formula; symmetry; case; functional; remark; result; expt.
hexagonal NbN (10-12) on top of cubic LaN (100); -; -; r²SCAN+rVV10; this method failed a lab check: work of separation; work of separation 2.31 J/m²; -
monoclinic CoCl2·2H2O; C2/m, no. 12; -; r²SCAN+U+rVV10; -; "electron density of states mass 29 m_e; effective density of conduction states at 300 K 4e+21 per cm³; distance to the next conduction band of its spin 0.51 eV; hole mass 1.6 m_e; hole density of states mass 5.9 m_e; effective density of valence states at 300 K 3.6e+20 per cm³"; -
trigonal HfNb2Se6; P-31m, no. 162; -; LDA; -; volume 21.1 Å³/atom; -
chalcopyrite CuBSe2; I-42d; -; r²SCAN+rVV10; -; "change of the mean refractive index with pressure -1.18 10⁻³ per GPa; largest stress-optic coefficient 26.68 per TPa; largest acousto-optic figure of merit for longitudinal sound 16.92 10⁻¹⁵ s³/kg; largest Brillouin figure n⁷p²/ρv 302 10⁻⁹ m² s/kg"; -
cubic CeAs; Fm-3m, no. 225; -; r²SCAN+rVV10; -; "shear modulus 47.4 GPa; Young's modulus 114 GPa; Poisson ratio 0.20; density 6.44 g/cm³; hydrostatic bulk modulus 63.5 GPa; universal anisotropy index 0.94"; -
γ-WO3; -; -; vdW-DF-cx; doubtful: it includes the strain energy of another functional's geometry; formation energy -2.28 eV/atom; formation enthalpy -840 kJ/mol, or -2.18 eV/atom (yellow, 298 K)
hexagonal Sc3Mg3PdAu2; P-62m, no. 189; -; r²SCAN; -; "reflectance (450 nm) 51 %; reflectance (550 nm) 59 %; reflectance (633 nm) 63 %; reflectance (650 nm) 64 %"; -
triclinic ordered Ba0.5Ca0.5O2; P-1, no. 2; p-type carriers; r²SCAN + SOC; -; "highest power factor over relaxation time (300 K) 22 ×10¹⁰ W/(m K² s); highest power factor over relaxation time (600 K) 47 ×10¹⁰ W/(m K² s); highest power factor over relaxation time (900 K) 56 ×10¹⁰ W/(m K² s)"; -
monoclinic SrCa5Se6; C2/m, no. 12; n-type carriers; r²SCAN + SOC; -; "Seebeck coefficient at 300 K (doping 1e+18 per cm³) -495 μV/K; Seebeck coefficient at 300 K (doping 1e+19 per cm³) -299 μV/K; Seebeck coefficient at 300 K (doping 1e+20 per cm³) -124 μV/K; Seebeck coefficient at 300 K (doping 1e+21 per cm³) -29 μV/K"; -
tetragonal CaGeN2; I-42d, no. 122; p-type carriers; HSE06 + SOC; -; highest power factor over relaxation time (with a coefficient of at least 100 microvolt per K, 600 K) 15 ×10¹⁰ W/(m K² s); -
tetragonal LaSF (101) on top of hexagonal LaBr3 (10-11), coincidence cell 2; -; -; r²SCAN+rVV10; -; "work of separation 0.748 J/m²; shortest distance across 2.54 Å; interface dipole -0.435 eV"; -
cubic NbRhSb; F-43m, no. 216; -; r²SCAN; -; formation energy -0.44 eV/atom; -
Ba2PtAu; Fm-3m; -; r²SCAN; -; "interband ε2 (3 eV) 12; interband ε2 (5 eV) 7.0"; -
orthorhombic Pt2GaCrO8; Cmmm, no. 65; -; r²SCAN; -; "site moments (Pt) -0.11 μB; site moments (Cr) 1.67 μB"; -
orthorhombic YCoSn2; Cmcm, no. 63; Sn-119 Mossbauer data; r²SCAN; -; "isomer shift against CaSnO3 or SnO2 (Sn) 1.82 mm/s; quadrupole splitting (Sn) -1.29 mm/s; field gradient Vzz (Sn) 15.1 ×10²¹ V/m²"; -
orthorhombic La3YGe2; Immm, no. 71; -; r²SCAN; -; "mean Bader charge (La) 1.04 e; mean Bader charge (Y) 1.01 e; mean Bader charge (Ge) -2.06 e"; -